* Ta3Mo7 (C2/m): r²SCAN elastic modulus c11 428 GPa, elastic modulus c12 161 GPa, elastic modulus c13 172 GPa, elastic modulus c22 389 GPa, elastic modulus c23 210 GPa, elastic modulus c33 383 GPa
* PdAs₂F₁₂ (P1̄, #2), n-type conduction: r2SCAN+SOC (remark: The undoped crystal's own electrons and holes change the coefficient by 10 μV/K or more up to 10¹⁸ per cm³ at 600 K and up to 10¹⁹ at 900 K, and the second set's often at heavier doping and lower temperature too. Those values hang on the gap, and on giving electrons and holes the same relaxation time. r2SCAN usually makes a gap too narrow. HSE06 gives these bands a gap of 2.97 eV; The electrons are so heavy that they may hop rather than move in bands, which the calculation assumes) S (600 K, doping 1e+18 cm⁻³) -770 μV K⁻¹, S (600 K, doping 1e+19 cm⁻³) -593 μV K⁻¹, S (600 K, doping 1e+20 cm⁻³) -395 μV K⁻¹, S (600 K, doping 1e+21 cm⁻³) -191 μV K⁻¹
* InSe (Pnnm, #58), temperature: 300: derived from AMSET without the carriers' screening of phonons (r2SCAN's bands fitted to HSE06's, with spin-orbit coupling), and from the phonons' Boltzmann equation (r2SCAN+rVV10) ZT_max (n-type, T = 600 K, κph scaled from 300 K) 0.3
* In₃LiCo₄ (P4/mmm, #123): GGA-PBEsol wavenumber of the lowest-lying optical phonon at the Brillouin zone centre (negative if imaginary) 72.51 1/cm
* ErIr3B2 (P6/mmm): r²SCAN number of electrons in occupied 5d states per Er atom 2.1, centre of gravity of the occupied Er 5d states with respect to the Fermi energy -3.36 eV, number of electrons in occupied 5d states per Ir atom 7.8, centre of gravity of the occupied Ir 5d states with respect to the Fermi energy -3.78 eV, number of electrons in occupied 2p states per B atom 2.5, centre of gravity of the occupied B 2p states with respect to the Fermi energy -5.16 eV
* Zn₆VO₁₆P₃ (P1, #1), n-type conduction: HSE06+SOC (remark: The electrons are so heavy that they may hop rather than move in bands, which the calculation assumes) (PF/τ)_max (300 K) 4.8 ×10¹⁰ W/(m K² s), (PF/τ)_max (600 K) 4.5 ×10¹⁰ W/(m K² s), (PF/τ)_max (900 K) 3.7 ×10¹⁰ W/(m K² s)
* ordered AlP₀.₈As₀.₂ (Imm2, #44), at 8 GPa: GGA-PBEsol wavenumber of the lowest-lying optical phonon at the Brillouin zone centre (negative if imaginary) 76.12 1/cm, isotropic average of the lattice thermal conductivity tensor at 300 K 29.28 W/mK, average lattice thermal conductivity of the isotopically pure crystal at 300 K 29.28 W/mK
* Au₆CuBa₂Ge (R3̄m, #166): r²SCAN CIE L* 75, CIE a* 0.00, b* coordinate in CIELAB colour space -2, C* 2
* RbBC₄N₄ (I4₁/a, #88): r²SCAN enthalpy of formation -0.03 eV/atom
* Sn₂NiBa₃O₉ (P3̄m1, #164): HSE computed minimum direct band gap 0.29 eV
* BiInRb (P4/nmm, #129): r2SCAN+rVV10 G 5 GPa, E 13 GPa
* GaZn₃Sc₃ (Imm2, #44): r²SCAN plasma energy ħω_p 3.52 eV, rms Fermi velocity ⟨v_F²⟩^(1/2) 3.88 ×10⁵ m/s, ρλ 16.4 ×10⁻¹⁶ Ω m², lowest plasma frequency ωp 1.38 eV, maximum Drude plasma frequency 5.14 eV, ρ × λ (best axis) 8.55 ×10⁻¹⁶ Ω m²
* PdAgAu2 (P4/mmm): r²SCAN mean Bader effective charge QB of Pd 0.06 e, mean Bader effective charge QB of Ag 0.23 e, mean Bader effective charge QB of Au -0.14 e
* ZrGe₂O₆ (P3̄1m, #162): r²SCAN phonon free energy Fph(50 K) 77 meV/atom, phonon free energy Fph(100 K) 76 meV/atom, phonon free energy Fph(200 K) 71 meV/atom, phonon free energy Fph(298 K) 58 meV/atom, phonon free energy Fph(600 K) -13 meV/atom, phonon free energy Fph(1000 K) -161 meV/atom
* LaZnAlGe2 (P3m1): r²SCAN computed bandgap 0.00 eV
* Hg₂CuBS₄ (I4̄, #82), (102) surface plane: r2SCAN+rVV10 surface energy 0.46 J/m²